{"compound": "MnV2Se4S2", "space_group": "R3m, rhombohedral", "system": "for T = 600 K", "method": "r2SCAN+rVV10", "cubic forces at classical thermal displacements percent of harmonic": 24, "four phonon percent of heat carrying phonons scattering": 9, "tunnelling percent of conductivity": 1}